Calculated properties

With r2SCAN+rVV10, we obtain for In6SnBr8 in R-3 a cell volume (hexagonal axes) of 1566 Å³, a number of formula units Z of 3 and a volume per atom of 34.80 Å³.

Calculations on CuCd₂InS₄ in No. 121 with PET-OMat-S (machine-learned potential) yield a unit cell volume of 381.5 Å³ and a number of formula units Z of 2.

With r²SCAN, we obtain for Ti₅Al₂C₃ MAX phase a cell volume (hexagonal axes, Z = 3) of 394.5 Å³ and a volume per atom of 13.15 Å³.

Calculations on VNbCN in No. 156 with PET-OMat-S (machine-learned potential) yield a unit cell volume (4 atoms) of 40.05 Å³.

Calculations on Al2AsSb in P3m1 with DFT-LDA yield a unit cell volume of 101.1 Å³ and a number of formula units Z of 1.

With r²SCAN, we obtain for ilmenite MgIrO₃ a unit-cell volume (hexagonal axes, Z = 6) of 318.3 Å³ and a volume per atom of 10.61 Å³.

Calculations on MgMoN2 in P63/mmc with r²SCAN yield a cell volume (Z = 2) of 77.04 Å³.

With r²SCAN, we obtain for MgPdF₆ in No. 148 a unit cell volume (hexagonal axes, Z = 3) of 288.0 Å³ and a volume per atom of 12.00 Å³.

With r2SCAN+D4, we obtain for Ba4PoTe3 in Pm-3m a cell volume V of 353.6 Å³ and a number of formula units Z of 1.

Calculations on Cd₃HgSe₄ in No. 221 with GGA-PBEsol yield a volume of the unit cell of 179.4 Å³ and a number of formula units Z of 1.

With r2SCAN+rVV10, we obtain for ordered Mg₀.₂₅Cd₀.₇₅Se in No. 121 a unit cell volume of 444.2 Å³, a number of atoms in the cell of 16 and a volume per atom of 27.76 Å³.

Calculations on WVN2 in P-3m1 with GGA-PBE yield a volume of the unit cell (Z = 1) of 37.91 Å³ and a volume per atom of 9.479 Å³.

With r²SCAN, we obtain for AlTaO₄ in No. 65 a unit-cell volume (Z = 2) of 123.8 Å³.

With MACE-MPA-0 (machine-learned potential), we obtain for Co₃Si in No. 194 a unit-cell volume of 85.37 Å³ and a number of formula units Z of 2.

With optB88-vdW, we obtain for NaTaOCl₄ in No. 12 a volume of the unit cell (14 atoms) of 312.0 Å³ and a volume per atom of 22.29 Å³.

Calculations on La₅Si₃ in No. 140 with revPBE yield a volume of the unit cell (32 atoms) of 914.2 Å³ and a volume per atom of 28.57 Å³.

Calculations on Ca₂HoTaO₆ in No. 14 with r2SCANh yield a conventional cell volume of 258.4 Å³ and a number of formula units Z of 2.

Calculations on In₄Al₂NSbAs₄ in No. 6 with r²SCAN yield a cell volume V of 300.3 Å³, a number of atoms in the cell of 12 and a volume per atom of 25.02 Å³.

Calculations on Nb₈Ru in No. 139 with PET-MAD-S 1.6 (machine-learned potential) yield a cell volume V (18 atoms) of 316.9 Å³.

Calculations on La2W2C3 in C2/m with PET-OMat-S (machine-learned potential) yield a unit-cell volume (14 atoms) of 231.8 Å³.

With r²SCAN, we obtain for La2Zr3N4 in R-3m a volume of the unit cell (hexagonal axes) of 432.3 Å³ and a number of atoms in the cell of 27.

With r2SCAN+U, we obtain for Ca₂MnTeO₆ in No. 225 a unit cell volume of 500.0 Å³ and a number of formula units Z of 4.

With BEEF-vdW, we obtain for cementite (Fe₃C) in No. 62 a volume of the conventional unit cell (Z = 4) of 154.1 Å³ and a volume per atom of 9.630 Å³.

With PBEsol+D3, we obtain for NaO₂Cl in No. 15 a unit cell volume of 223.6 Å³ and a number of formula units Z of 4.